[r2SCAN + SOC] Ca₅P₃F (No. 193): intrinsic conductivity per unit relaxation time (σ/τ) at T = 600 K = 0.00050 ×10¹⁸ per Ω m s, intrinsic conductivity per unit relaxation time (σ/τ) at T = 900 K = 0.022 ×10¹⁸ per Ω m s
[r2SCAN + SOC] YCuSnSeS2 (Cmcm) (remark: The undoped crystal's own electrons and holes change the coefficient by 10 μV/K or more up to 10¹⁸ per cm³ at 900 K, and the second set's often at heavier doping and lower temperature too. Those values hang on the gap, and on giving electrons and holes the same relaxation time. r2SCAN usually makes a gap too narrow): relaxation-time-normalized electrical conductivity of the undoped crystal parallel to the a axis at 600 K = 0.00019 ×10¹⁸ per Ω m s, relaxation-time-normalized electrical conductivity of the undoped crystal parallel to the a axis at 900 K = 0.016 ×10¹⁸ per Ω m s, σ_b/τ (undoped, 600 K) = 0.00015 ×10¹⁸ per Ω m s, σ_b/τ (undoped, 900 K) = 0.012 ×10¹⁸ per Ω m s, conductivity-to-relaxation-time ratio (undoped, c direction, 600 K) = 5.4e-05 ×10¹⁸ per Ω m s, conductivity-to-relaxation-time ratio (undoped, c direction, 900 K) = 0.0041 ×10¹⁸ per Ω m s
[HSE06 + SOC] Ca₂GeSe₃ (No. 71): relaxation-time-normalized electrical conductivity of the undoped crystal parallel to the a axis at 900 K = 3.4e-05 ×10¹⁸ per Ω m s, σ_b/τ (undoped, 900 K) = 0.0010 ×10¹⁸ per Ω m s
[r2SCAN + SOC] ordered W₀.₂₅Mo₀.₇₅Se₂ (No. 187) (remark: The undoped crystal's own electrons and holes change the coefficient by 10 μV/K or more up to 10¹⁸ per cm³ at 900 K, and the second set's often at heavier doping and lower temperature too. Those values hang on the gap, and on giving electrons and holes the same relaxation time. r2SCAN usually makes a gap too narrow): intrinsic conductivity per unit relaxation time (σ/τ) at T = 600 K = 0.00074 ×10¹⁸ per Ω m s, intrinsic conductivity per unit relaxation time (σ/τ) at T = 900 K = 0.030 ×10¹⁸ per Ω m s
[r2SCAN + SOC] AlPt₂Hf₂Sb (No. 122) (remark: The undoped crystal's own electrons and holes change the coefficient by 10 μV/K or more up to 10¹⁸ per cm³ at 900 K, and the second set's often at heavier doping and lower temperature too. Those values hang on the gap, and on giving electrons and holes the same relaxation time. HSE06 gives these bands a gap of 1.24 eV): relaxation-time-normalized electrical conductivity of the undoped crystal parallel to the a axis at 600 K = 0.00035 ×10¹⁸ per Ω m s, relaxation-time-normalized electrical conductivity of the undoped crystal parallel to the a axis at 900 K = 0.019 ×10¹⁸ per Ω m s, conductivity-to-relaxation-time ratio (undoped, c direction, 600 K) = 0.00030 ×10¹⁸ per Ω m s, conductivity-to-relaxation-time ratio (undoped, c direction, 900 K) = 0.015 ×10¹⁸ per Ω m s
[r2SCAN + SOC] Al₂GeSe (No. 122): intrinsic conductivity per unit relaxation time (σ/τ) at T = 900 K = 0.0012 ×10¹⁸ per Ω m s
[r2SCAN + SOC] ScSeS (No. 12) (remark: The undoped crystal's own electrons and holes change the coefficient by 10 μV/K or more up to 10¹⁹ per cm³ at 600 K and up to 10²⁰ at 900 K, and the second set's often at heavier doping and lower temperature too. Those values hang on the gap, and on giving electrons and holes the same relaxation time. r2SCAN usually makes a gap too narrow. HSE06 gives these bands a gap of 0.89 eV): largest principal value of the undoped σ/τ tensor at 300 K = 0.0034 ×10¹⁸ per Ω m s, largest principal value of the undoped σ/τ tensor at 600 K = 0.37 ×10¹⁸ per Ω m s, largest principal value of the undoped σ/τ tensor at 900 K = 2.5 ×10¹⁸ per Ω m s, undoped σ/τ along the second-best conducting axis at 300 K = 0.0033 ×10¹⁸ per Ω m s, undoped σ/τ along the second-best conducting axis at 600 K = 0.25 ×10¹⁸ per Ω m s, undoped σ/τ along the second-best conducting axis at 900 K = 1.3 ×10¹⁸ per Ω m s
[r2SCAN + SOC] TaAgTeO₆ (No. 163) (remark: The undoped crystal's own electrons and holes change the coefficient by 10 μV/K or more up to 10¹⁹ per cm³ at 900 K, and the second set's often at heavier doping and lower temperature too. Those values, of which some even have their sign reversed, hang on the gap, and on giving electrons and holes the same relaxation time. r2SCAN usually makes a gap too narrow. HSE06 gives these bands a gap of 2.26 eV): relaxation-time-normalized electrical conductivity of the undoped crystal parallel to the a axis at 600 K = 0.00070 ×10¹⁸ per Ω m s, relaxation-time-normalized electrical conductivity of the undoped crystal parallel to the a axis at 900 K = 0.040 ×10¹⁸ per Ω m s, conductivity-to-relaxation-time ratio (undoped, c direction, 600 K) = 0.00013 ×10¹⁸ per Ω m s, conductivity-to-relaxation-time ratio (undoped, c direction, 900 K) = 0.0056 ×10¹⁸ per Ω m s